Compound	Space group	Case	Method	Remark	Result
monoclinic GaY4AsS2	P2/m	-	r2SCAN	-	density of states at the Fermi energy 0.21 per eV per atom
anti-K2NiF4-type Ca4Sb2O	-	O vacancy defect (VO), growth conditions giving the lowest defect formation energy	r2SCAN+rVV10 with HSE06 band edges	further charges may be stable	defect formation energy E^f for a mid-gap Fermi level -0.11 eV
monoclinic K2H6TeO10Se	C2/c	-	r2SCAN + SOC	-	magnitude of the valence-band spin splitting 0.00 meV; valence-band spin-splitting constant 0.00 eV Å; conduction-band spin splitting 0.00 meV; k-linear conduction-band spin-splitting coefficient 0.00 eV Å
monoclinic FeCdF5	C2/c	-	r2SCAN+U	-	formation energy from the elements -2.55 eV atom⁻¹
Ag2GeF7	C2/c	-	r2SCAN	has imaginary modes; without LO-TO splitting	ω_max(Γ) 613 cm⁻¹
triclinic Bi2BaF12	P1	-	r2SCAN and r2SCAN+rVV10	signs depend on the cell's orientation	EO coefficient r61 1.54 pm/V; EO coefficient r42 -1.01 pm/V; EO coefficient r53 1.00 pm/V; EO coefficient r22 -0.88 pm/V; EO coefficient r21 0.86 pm/V; EO coefficient r63 -0.84 pm/V
tetragonal In4Hf3	P4/mbm	-	r2SCAN	-	main component Vzz of the EFG tensor at In -16.4 ×10²¹ V/m²; indium electric field gradient (EFG) asymmetry parameter 0.22; magnitude of the In quadrupole coupling constant 306 MHz; highest-frequency In NQR line 50.9 MHz
tetragonal Ga2CuTe4 (101)	I-42m	film thickness 15.5 Å	r2SCAN+D4+SOC	-	density of states N(E) averaged over approximately EF ± 0.2 eV 0.536 states/eV per atom
monoclinic Zn3(AsO4)2·8H2O	C2/m	-	r2SCAN+rVV10	-	C46 -1.2 GPa
monoclinic Bi2Ba3Sb4	C2/m	-	r2SCAN+rVV10	-	N(EF) including spin-orbit coupling 0.18 per eV per atom
orthorhombic Cu4ScGd	Pnnm	-	PBEsol	-	magnetic moment per atom 1.20 μ_B/atom
ZnSnSb2	I-42d	at 600 K	r2SCAN+rVV10	-	median mean free path of heat carriers 74 nm; median vg (heat carriers) 2.0 km s⁻¹; thermal-conductivity-weighted median phonon lifetime 34 ps
hexagonal TaNa2H6	P-62m	-	the RPA on the volume (on PBEsol's orbitals)	-	V_RPA 9.23 Å³ per atom
Rb3K2NaBr6	C2/m	-	r2SCAN+rVV10	-	average volume per atom 35.8 Å³ per atom
NiSbSe4	P2/m	-	r2SCAN+rVV10	-	bulk resistivity times mean free path along the axis where the product is largest 47.1 ×10⁻¹⁶ Ω m²
Mn2PdPt9	P4/mmm	-	r2SCAN	-	orbital-resolved DOS at EF for Mn 3d (eV⁻¹ per Mn atom) 0.15; orbital-resolved DOS at EF for Pd 4d (eV⁻¹ per Pd atom) 0.66; orbital-resolved DOS at EF for Pt 5d (eV⁻¹ per Pt atom) 0.84